Computed values

Compound, Symmetry, Method, Hardness parameter κ, Upper bound on (BH)_max [kJ/m³], Spin contribution to the magnetization [T]
Fe₄VW, P3̄m1, r2SCAN + SOC, 1.46, 245, 1.11